With r²SCAN with HSE06 band edges, we obtain for C on N's site in Mg3MoN4 [Pmn21] (site 4b at 0.23 0.68 0.6) a no-phonon line energy for electron trapping by the defect in charge state 0 of 2.53 eV, a relaxation energy for electron capture in charge state 0 of 0.51 eV, a ⟨ħω⟩ (e⁻ capture, initial q = 0) of 72 meV, a lower-bound estimate of the Huang–Rhys parameter S for electron trapping in charge state 0 of 7.0, a classical CC-diagram barrier to nonradiative electron trapping by a defect of charge 0 of 2.02 eV and a photoluminescence peak energy for radiative recombination of a conduction-band electron with the defect in charge state 0 of 2.02 eV.
Calculations on a Cr-on-Ba substitution in hexagonal antiperovskite Ba3SbN [P63/mmc, No. 194] with r²SCAN+rVV10 with HSE06 band edges (remark: further charges may be stable) yield a no-phonon line energy for electron trapping by the defect in charge state +1 of 0.73 eV, a relaxation energy for electron capture in charge state +1 of 0.53 eV, a ⟨ħω⟩ (e⁻ capture, initial q = +1) of 35 meV and a classical CC-diagram barrier to nonradiative electron trapping by a defect of charge +1 of 0.02 eV.